According to HSE06+SOC, positive charge carriers (holes) in ordered AgInTe<sub>0.5</sub>S<sub>1.5</sub> in #5 has a thermopower at 300 K for a doping level of 1e+18 cm⁻³ of 466 μV/K, a thermopower at 300 K for a doping level of 1e+19 cm⁻³ of 278 μV/K, a thermopower at 300 K for a doping level of 1e+20 cm⁻³ of 140 μV/K and a thermopower at 300 K for a doping level of 1e+21 cm⁻³ of 77 μV/K.
At the r²SCAN level, weberite-type Na<sub>2</sub>O<sub>7</sub>Te<sub>2</sub> shows a frequency of the highest polar LO mode of 838 cm⁻¹.
At the r²SCAN+rVV10 level, F<sub>12</sub>Ge<sub>5</sub> in #14 shows an electron effective mass m* of 1.90 m₀.
According to PET-OMat-S (machine-learned potential), TaVSi2As2 in P4mm has a wavenumber of the lowest-lying optical phonon at the Brillouin zone centre (negative if imaginary) of 122.5 cm⁻¹.
At the r²SCAN+U+rVV10 level, Cu<sub>3</sub>F<sub>12</sub>NpRb<sub>2</sub> in #5 shows a mean atomic volume of 15.4 A^3/atom.
According to r²SCAN, La2C2S in C2/c has a width of the hyperbolic frequency range of 0.74 eV and an avg. Im ε<sub>inter</sub> for λ from 800 to 2500 nm of 13.
At the r²SCAN level, ordered LaPd<sub>2</sub>In<sub>0.5</sub>Al<sub>1.5</sub> in #115 shows a DOS(E<sub>F</sub>) of 0.67 per eV per atom.
At the r²SCAN level, Co2NiPt in Pmma shows a magnetization of 1.21 T and a Fermi-level spin polarization of -60 %.
According to GGA-PBEsol, CoGa<sub>5</sub>Y in #123 (ε<sub>biax</sub> = +0.75% in the (001) plane) has a mean atomic volume of 16.8 A^3/atom.
At the r²SCAN+rVV10 with HSE06 band edges level, the RuAl<sub>2</sub>(001)/dicalcium germanide (001) heterojunction shows a VBM of RuAl<sub>2</sub> relative to Ca<sub>2</sub>Ge of 0.181 eV and a CBM of RuAl<sub>2</sub> relative to Ca<sub>2</sub>Ge of 0.0804 eV.
At the r²SCAN+U level, vanadium(III) fluoride (VF<sub>3</sub>) in #88 shows a N<sub>V</sub> (300 K) of 1.6e+20 cm⁻³ and a separation of the two highest valence bands in the VBM spin channel of 0.16 eV.
At the r²SCAN level, a H interstitial defect (H<sub>i</sub>) in B<sub>12</sub>C<sub>5</sub>MoNb<sub>3</sub>Ti<sub>7</sub> in #160 (remark: in a cell of 84 atoms) shows an interstitial hydrogen binding energy of -1.45 eV and a volume change on inserting one H atom of 1.8 Å^3.
At the r²SCAN level, S<sub>4</sub>Y<sub>5</sub>Zn in #87 shows a R at λ = 450 nm of 35 %, a R at λ = 550 nm of 45 %, a R at λ = 633 nm of 53 % and a R at λ = 650 nm of 54 %.
At the r²SCAN level, Hf2Sn in Cmmm shows an Im ε<sub>inter</sub> at ħω = 0.5 eV of 65, an Im ε<sub>inter</sub> at ħω = 0.75 eV of 60, an Im ε<sub>inter</sub> at ħω = 1 eV of 34, an Im ε<sub>inter</sub> at ħω = 1.25 eV of 24, an Im ε<sub>inter</sub> at ħω = 1.5 eV of 25 and an Im ε<sub>inter</sub> at ħω = 2 eV of 22.
According to optB86b-vdW, ClCuTe<sub>2</sub> in #54 has a ρ of 5.57 g/cc.
According to r²SCAN, InTi<sub>2</sub>V<sub>2</sub> in #139 has a resistivity–mean free path product along the worst axis of 410 ×10⁻¹⁶ Ω m².
According to r²SCAN+rVV10, LaP<sub>2</sub>S<sub>6</sub>Tl in #14 has an electron mass 13° off the a-axis of 2.4 m₀, a m<sub>e</sub>* along b of 4.3 m₀ and an electron effective mass at 13° from c* of 7.2 m₀.
According to r²SCAN, AlFe<sub>3</sub>Ge in #166 (remark: elastically unstable) has a ρ of 6.48 g/cc.
According to r²SCAN, Sc2Zn5Ga in Cmcm has a nearest-neighbour bond length d(Zn–Ga) of 2.41 Å, a nearest-neighbour Zn–Zn distance of 2.45 Å and a nearest-neighbour bond length d(Sc–Zn) of 2.90 Å.
According to r²SCAN+U shifted to the HSE06 gap, Mg<sub>2</sub>Mn<sub>3</sub>O<sub>8</sub> in #186 has a static refractive index n(0) of 2.24, an ion-clamped dielectric constant of 5.01, a refractive index at 589 nm of 2.34, a zero-frequency electronic birefringence Δn(0) of 0.223, an optical anisotropy Δn (589 nm) of 0.250 and an Abbe value of 15.
According to r²SCAN with HSE06 band edges, Zr on the Ag site (ZrAg) in Ag<sub>2</sub>F<sub>2</sub>O<sub>6</sub>Se<sub>2</sub>Zr in #64 (8d (0.22, 0, 0), μ<sub>i</sub> fixed by the compound's decomposition products) (remark: further charges may be stable) has a defect formation energy of the +3 charge state for E<sub>F</sub> at the valence band edge of -1.00 eV, a defect formation energy of the +2 charge state for E<sub>F</sub> at the valence band edge of 0.34 eV and a defect formation energy of the +1 charge state for E<sub>F</sub> at the valence band edge of 1.78 eV.
At the r²SCAN+rVV10 level, BaMnSe<sub>4</sub>Y in #2 shows a magnetic moment of 0.00 μ_B/atom.
At the r²SCAN+U+rVV10 level, Cl<sub>8</sub>CrNaPb<sub>2</sub> in #10 shows an electron effective mass m<sub>n</sub>* (density of states) of 4.5 m₀, an electron effective density of states (Nc) at 300 K of 2.4e+20 cm⁻³, an energy separation to the next conduction band of the same spin of 0.03 eV, a m<sub>h</sub>* of 1.3 m₀, a hole density-of-states effective mass of 1.6 m₀ and a N<sub>V</sub> (300 K) of 4.9e+19 cm⁻³.
According to r²SCAN, Ca<sub>2</sub>HfN<sub>4</sub>Ta in #10 has an E<sub>form</sub> of -1.63 eV per atom.
According to GGA-PBEsol, BaGaPd in #129 has a wavenumber of the lowest-lying optical phonon at the Brillouin zone centre (negative if imaginary) of 11.71 cm⁻¹.
According to r²SCAN, Al<sub>3</sub>Nb<sub>12</sub>Ru in #47 has a R at λ = 450 nm of 59 %, a R at λ = 550 nm of 64 %, a R at λ = 633 nm of 65 % and a R at λ = 650 nm of 66 %.
According to r²SCAN+rVV10 shifted to the HSE06 gap, spinel MgSc<sub>2</sub>Te<sub>4</sub> has a static refractive index n(0) of 2.86, an ion-clamped dielectric constant of 8.17, a refractive index at 589 nm of 3.64, a lowest photon energy with direct absorption coefficient α<sub>dir</sub> ≥ 1 μm⁻¹ of 1.69 eV, a calculated absorption onset relative to the band gap of 0.56 eV and a lowest photon energy with direct absorption coefficient α<sub>dir</sub> ≥ 10 μm⁻¹ of 2.23 eV.
According to r²SCAN+U, Fr<sub>4</sub>NpO<sub>5</sub> in #79 has an abs(m<sub>spin</sub>) on Np (SOC) of 0.92 μB and a net spin moment with SOC of 0.94 μB per formula unit.
According to r²SCAN, Li substituting for Pd (LiPd) (site 1 of 7) in Au<sub>3</sub>Pd<sub>13</sub> in #38 (1 out of 26) has an a of 7.797 Å, a b-axis lattice constant of 7.969 Å, a c of 7.896 Å, a mean dopant-site bond length (CN = 12) of 2.749 Å and a change in cell volume per atom of -0.549 %.
At the r²SCAN level, Sr2Cu2TeSF2 in P4mm shows a nearest-neighbour bond length d(Cu–S) of 2.41 Å, a nearest-neighbour bond length d(Sr–F) of 2.47 Å and a nearest-neighbour bond length d(Cu–Te) of 2.67 Å.
According to r²SCAN+rVV10, CmOI in P4/nmm has an energy above the ground-state hull of 0.0 meV/atom, an energy of cohesion of 5.69 eV per atom, a ρ of 8.77 g/cc, a net magnetic moment of 0.00 μB per formula unit and a spin-orbit-corrected formation energy per atom of -2.841 eV per atom.
At the r²SCAN+SOC level, CuIn2AsS2 in I-4m2 (remark: The undoped crystal's own electrons and holes change the coefficient by 10 μV/K or more up to 10¹⁹ per cm³ at 300 K, up to 10²⁰ at 600 K and up to 10²⁰ at 900 K, and the second set's often at heavier doping and lower temperature too. Those values, of which some even have their sign reversed, hang on the overlap, and on giving electrons and holes the same relaxation time. r2SCAN can close a real gap) shows an undoped conductivity σ divided by scattering time τ at 600 K of 2.1 ×10¹⁸ per Ω m s and an undoped conductivity σ divided by scattering time τ at 900 K of 4.0 ×10¹⁸ per Ω m s.